1. Ca2CoC4 [Ibam]: r2SCAN worst-axis resistivity scaling figure of merit ρ0 × λ 543 ×10⁻¹⁶ Ω m²
2. Ba₃MgIr₂O₉ [#164], at 600 kelvin: r2SCAN ω at 50% κph accumulation (100 nm grains) 74 cm⁻¹, ω at 90% κph accumulation (100 nm grains) 187 cm⁻¹
3. MgCdSe₂ [#160]: r2SCAN+rVV10 calculated band-gap energy 1.85 eV
4. BaPd₂Ag₃ [#191]: r2SCAN L* value 75, color coordinate a* 1, b* value 7, C* (CIELAB color) 7
5. spinel MgRh₂O₄: r2SCAN+rVV10 mass density 6.31 g/cm3, ΔE vs. competing phases 13 meV/atom, cohesive energy per atom 5.06 eV/atom
6. Ag3TaS4 [P-43m], S vacancy, in the growth that favours it most: r2SCAN+rVV10 with HSE06 band edges formation energy ΔEf with the Fermi level at the center of the bandgap 2.11 eV
7. ZnSc2VO6 [P1]: HSE06 calculated band-gap energy 2.85 eV
8. MgZn₃O₄ [#8]: r2SCAN √⟨u_a²⟩ of Mg at 298 K 0.085 Å, √⟨u_b²⟩ of Mg at 298 K 0.078 Å, Mg c-axis RMS displacement at 298 K 0.080 Å, √⟨u_a²⟩ of Zn at 298 K 0.087 Å, √⟨u_b²⟩ of Zn at 298 K 0.085 Å, Zn c-axis RMS displacement at 298 K 0.084 Å
9. Cu2AuZn [I-4m2]: r2SCAN second-order elastic constant C11 173 GPa, second-order elastic constant C12 137 GPa, second-order elastic constant C13 135 GPa, second-order elastic constant C33 179 GPa, second-order elastic constant C44 56.8 GPa, second-order elastic constant C66 64.7 GPa
10. GaAs(110) covered by AgAlTe₂(101): r2SCAN+rVV10 ideal work of separation (W_sep) 0.544 J/m2, minimum atom–atom distance between film and substrate 2.48 Å, interfacial dipole 0.0599 eV
11. W₂CuAl₅ [#123]: r2SCAN mean W Bader volume 30.9 Å3, mean Cu Bader volume 13.7 Å3, mean Al Bader volume 8.1 Å3
12. TiCuAl₂ [#123]: PET-OMat-S (machine-learned potential) mean atomic volume 14.7 Å³ per atom